{"formula": "M'-thulium tantalate", "case": "(001) face, terminated by half a layer of O over O", "xc": "DFT-r2SCAN", "remark": "4f levels left out", "filled surface states above valence top [eV]": 0.42, "tensile surface stress averaged over directions [N/m]": 3.4}